DFT results

- C₁₄H₁₁BrClNO (P1̄): r2SCAN+rVV10 effective mass of holes in a direction inclined at 6° to [11̄1] 0.89 m_0, effective mass of holes at 27° to the a-axis 12 m_0